Simulation summary

NaLiRa2F6 [Fm-3m] by r²SCAN+rVV10 => magnetic moment 0.00 μB per formula unit